Q: What does r²SCAN give for As2LaRhRu (I-4m2)?
A: The magnetic moment is 0.00 μB/formula unit.

Task: estimate the r2SCAN+rVV10 result for LaO14Sn4Sr5 (Cm).
Answer: magnetic moment 0.00 μB per formula unit

Q: What does r2SCANh give for Sr3Al2As4 (C2/c)?
A: The magnetic moment is 0.00 μB/formula unit.

Task: estimate the r2SCAN+rVV10 result for K2PuS3 (C2/m).
Answer: net magnetic moment 4.00 μB per formula unit

Task: estimate the r²SCAN result for CuDySn (P6_3mc) (remark: 4f moments left out).
Answer: total magnetic moment per formula unit 0.00 μB

Task: estimate the r2SCAN+rVV10 result for Ag5NOPSb (Pmma).
Answer: net magnetic moment 0.00 μB per formula unit

Q: What does r²SCAN give for FeK2P2S6 (P2_1/c)?
A: The net moment is 0.00 μB/formula unit.

Task: estimate the r²SCAN result for MoO4Sm (I4_1/amd) (remark: another spin order may be lower).
Answer: total magnetic moment 6.00 μB/formula unit

Task: estimate the r²SCAN result for Cr2NiO6Sc (R3) (remark: another spin order may be lower).
Answer: net moment 3.0 μB/formula unit

Q: What does HSE give for CoNi4 (I4/m)?
A: The total spin moment is 5.36 μB per formula unit.

Q: What does r²SCAN give for Ge3Mn2Rh (Cmmm)?
A: The magnetic moment is 0.00 μB/formula unit.

Q: What does r2SCAN+rVV10 give for AgAl2CuS4 (I-4)?
A: The total magnetic moment is 0.00 μB per formula unit.